Simulation summary

formula & space group & case & theory & remark & result \\
\hline
NiTi3MoSi7 & Pmm2 & - & DFT-PBEsol & - & electronic density of states near the Fermi level (within about 0.4 eV) 0.577 states/eV per atom \\
CaGeC & P4/nmm & - & MACE-MPA-0 (machine-learned potential) & - & bulk modulus K 44 GPa \\
(001)-oriented Nb2ZrC2 surface & Immm & outermost layer a half-occupied layer of Zr, subsurface C & DFT (r2SCAN) & - & electron work function 2.56 eV \\
RuWB4 & P-6m2 & - & DFT (r2SCAN) & - & interband contribution to ε_2 at 3 eV 15; interband contribution to ε_2 at 5 eV 11 \\
YAM (Al2Y4O9) & - & F substituting for O, site 4e at 0.19 0.0 0.61 & r²SCAN with HSE06 band edges & further charges may be stable & unpaired electron number in the q = +1 state 0.00; unpaired electron number in the q = 0 state 1 \\
Mg2NaF5 & Cmcm & temperature: 300 & DFT (r2SCAN) & - & κ_L along the highest-κ direction at 300 K (r2SCAN, BTE) 3.18 W/(m·K); lattice contribution to the thermal conductivity at 300 K (directional average, single isotope per element, r2SCAN + BTE) 2.89 W/(m·K); four-phonon contribution to the total scattering rate of heat-carrying phonons at 300 K (BTE, r2SCAN) 21.7 %; phonon MFP at 50% of cumulative κ_L at 300 K from the Boltzmann transport equation with r2SCAN 6.2 nm; lattice thermal conductivity along the a axis at 300 K from the Boltzmann transport equation with r2SCAN 3.18 W/(m·K); lattice thermal conductivity along the b axis at 300 K (BTE, r2SCAN) 2.70 W/(m·K) \\
V4SiC3 & P63/mmc & - & DFT (r2SCAN) & - & mean atomic volume 10.1 Å^3/atom \\
BiSnTi & Fddd & - & DFT (r2SCAN) & - & reflection dip wavelength λ_dip 520 nm; reflectivity at the dip wavelength 53 % \\
Fe4Sr4O11 & Pnnm & - & r²SCAN+U & - & nearest-neighbour Fe–O distance 1.86 Å; nearest-neighbour Sr–O distance 2.64 Å \\
Tl4CdHgSi2S8 & P-42m & - & DFT-PBEsol & - & m_e* 0.41 m0 \\
HgPbSe2 & Cm & at 4 GPa & PET-OMat-S+D3(BJ) (machine-learned potential) & - & lowest zone-centre optic mode frequency (negative when imaginary) 23.50 cm-1 \\
ZnMgO2 & P-3m1 & +0.5% uniaxial strain along [0001] & rigid-ion Morse (force field) & - & energy relative to the unstrained structure 0.204 meV/atom; σ (uniaxial, tension positive) 1.416 GPa \\
YO2 & P42/mnm & - & TASK & - & reflectance (589 nm) 71.74 %; refractive index at 589 nm 0.281; optical constant k at λ = 589 nm 1.527; refractive index at 193 nm 1.655; optical constant k at λ = 193 nm 0.001 \\
Y6SeO12 & R-3 & Y self-interstitial & r²SCAN with HSE06 band edges & further charges may be stable & E(3+/1+) - E_VBM 0.92 eV; E_CBM - E(3+/1+) 2.99 eV \\
PtNiBa6 & P-31c & - & DFT (r2SCAN) & - & magnetic moment per atom 0.03 Bohr magnetons per atom \\
Ca2Tc3O8 & C2/m & - & DFT (r2SCAN) & - & effective mass of electrons at an angle of 3° to the crystallographic c axis 5.5 m0; electron effective mass along b 18 m0 \\
MnCaF6 & R-3 & Cu substituting for Ca, 1 in 4 & DFT (r2SCAN) & - & largest atomic spin magnetic moment 2.563 Bohr magnetons \\
C6H18N8O6S2 & P-1 & - & r²SCAN with spin–orbit coupling & - & valence-band spin splitting Δ_v 0.00 meV; valence-band spin-splitting strength α_v 0.00 eV Å; conduction-band spin splitting 0.00 meV; conduction band spin splitting parameter α_c 0.00 eV Å \\
double perovskite ReCoBa2O6 & - & - & r²SCAN+U & - & average phonon frequency ⟨ω⟩ 285 cm-1; Debye temperature from the first moment of the phonon density of states 547 K; width of the largest phonon bandgap 26 cm-1; ZPVE 53.0 meV/atom; specific heat capacity at constant volume c_V (T = 298 K) 0.337 J g⁻¹ K⁻¹ \\
Al2RhRu2Ti & P2/m & - & DFT (r2SCAN) & - & mean atomic volume 13.6 Å^3/atom \\
CaYTi2O6 & Pc & - & r²SCAN+U & - & VBM offset between the two spin channels 3.17 eV; CBM offset between the two spin channels 0.25 eV \\
ZrNiP2 & P4/nmm & - & DFT (r2SCAN) & - & width of the energy range where the principal components of Re ε differ in sign 0.00 eV; average interband ε₂ between 800 and 2500 nm 44 \\
Zn6Au5Ir & C2/m & recoil-free γ-ray resonance absorption by iridium-193 & DFT (r2SCAN) & - & Ir isomer shift δ (vs. Ir metal) -1.00 mm/s \\
Ga2InCu & Cmcm & - & DFT (r2SCAN) & - & single-crystal elastic constant C44 15.0 GPa; single-crystal elastic constant C55 19.5 GPa; single-crystal elastic constant C66 3.3 GPa \\